chalcopyrite copper gallium telluride (space group I-42d, no. 122) by AM05 -> volume of the unit cell (Z = 4) 432.0 Å³, volume per atom 27.00 Å³
Co2FeZn (space group P4/mmm, no. 123) by PBEsol -> volume of the unit cell (Z = 1) 44.44 Å³
Cd2AsBr (space group I-42d, no. 122) by r²SCAN+rVV10 -> volume of the unit cell 489.6 Å³, number of atoms in the cell 16
W4Ir3RhNi16 (space group P-43m, no. 215) by PBEsol -> volume of the unit cell 276.7 Å³, number of formula units Z 1
ferrous bromide (space group P-3m1, no. 164) by HSE06+D3 (remark: D3 may have made this false) -> volume of the unit cell 73.38 Å³, number of atoms in the cell 3
Cu2SnSiSe4 (space group P3121) by r²SCANh -> volume of the unit cell 565.9 Å³, number of formula units Z 3
YSc15Ge16O56 (space group R-3m, no. 166) by r2SCAN -> volume of the unit cell (hexagonal axes, Z = 3) 2677 Å³, volume per atom 10.14 Å³
NbTiCN (space group P3m1, no. 156) by PET-OMat-S (machine-learned potential) -> volume of the unit cell (Z = 1) 44.14 Å³, volume per atom 11.04 Å³
AsTaTe4 (space group Cmmm) by MACE-MPA-0 (machine-learned potential) -> volume of the unit cell (12 atoms) 364.6 Å³, volume per atom 30.39 Å³
NaFeAs2O6 (space group R3) by HSE06 (remark: not the ground state) -> volume of the unit cell (hexagonal axes, 30 atoms) 377.7 Å³, volume per atom 12.59 Å³
ScNb3C2P2 (space group P3m1, no. 156) by HSE12s+SOC -> volume of the unit cell (8 atoms) 109.5 Å³
CoPt2Ni (space group P2/m, no. 10) by r2SCAN -> volume of the unit cell 53.85 Å³, number of atoms in the cell 4, volume per atom 13.46 Å³
Na2Cu2TiSe4 (space group C2/m, no. 12) by r2SCAN -> volume of the unit cell (Z = 2) 358.9 Å³
Ru3Cu2NiAl6 (space group Cmmm, no. 65) by r2SCAN -> volume of the unit cell (Z = 2) 310.5 Å³
Ba3HfZrO7 (space group I4mm, no. 107) by PBE -> volume of the unit cell 391.5 Å³, number of formula units Z 2
LiFe3As2 (space group P4mm, no. 99) by r2SCAN -> volume of the unit cell 82.26 Å³, number of formula units Z 1, volume per atom 13.71 Å³
IrRh4 (space group I4/m) by r2SCAN -> volume of the unit cell 138.0 Å³, number of atoms in the cell 10
RbHCl (space group P21/c, no. 14) by r²SCAN+rVV10 -> volume of the unit cell (12 atoms) 358.3 Å³
TaCl4 (space group C2/m) by BEEF-vdW -> volume of the unit cell 549.2 Å³, number of atoms in the cell 20, volume per atom 27.46 Å³
Li8HfO6 (space group R-3, no. 148) by SevenNet-l3i5 (machine-learned potential) -> volume of the unit cell (hexagonal axes, 45 atoms) 408.6 Å³
lithium zinc antimonide (space group F-43m, no. 216) by r2SCAN -> volume of the unit cell (12 atoms) 255.2 Å³
La3YAl2O9 (space group P3m1, no. 156) by HSE06 -> volume of the unit cell (Z = 1) 202.5 Å³
Rb2NaCuF6 (space group Fm-3m, no. 225) by SevenNet-l3i5 (machine-learned potential) -> volume of the unit cell (40 atoms) 618.6 Å³
Ta3In (space group Cmmm, no. 65) by optB86b-vdW -> volume of the unit cell 150.2 Å³, number of atoms in the cell 8, volume per atom 18.77 Å³
Lu4O5 (space group Pbca, no. 61) by r2SCAN -> volume of the unit cell 1118 Å³, number of atoms in the cell 72, volume per atom 15.53 Å³
Ru3Al2Si (space group Cmmm, no. 65) by HSE06 -> volume of the unit cell (12 atoms) 152.8 Å³, volume per atom 12.73 Å³
La2SbTe (space group R3m, no. 160) by rSCAN -> volume of the unit cell (hexagonal axes, 12 atoms) 422.4 Å³, volume per atom 35.20 Å³
NbHgI4 (space group C2/m) by rev-vdW-DF2 -> volume of the unit cell 439.1 Å³, number of formula units Z 2
RbCN (space group R3m, no. 160) by PBEsol+D3 -> volume of the unit cell (hexagonal axes, 9 atoms) 182.1 Å³, volume per atom 20.24 Å³
GeBi2Se2Te2 (space group I-4m2, no. 119) by AM05 -> volume of the unit cell 425.9 Å³, number of formula units Z 2, volume per atom 30.42 Å³
YNiC2 (space group Cc) by r2SCAN -> volume of the unit cell (16 atoms) 194.2 Å³
BaAuIn3 (space group I4mm, no. 107) by PET-OMat-S (machine-learned potential) -> volume of the unit cell 290.2 Å³, number of formula units Z 2